compound, symmetry, system, method, result
PdTa, P4/nmm, uniaxial [100] strain of -1.6%, r2SCAN, N(E) within ~0.2 eV of EF 0.518 states/eV per atom; average Fermi velocity 4.695 10⁵ m/s; E_strain 1.437 meV atom⁻¹; σ_uniaxial (tensile > 0) -1.815 GPa
AlIr2HfCa, I-4m2, -, SOGGA11, N(E) within ~0.2 eV of EF 0.516 states/eV per atom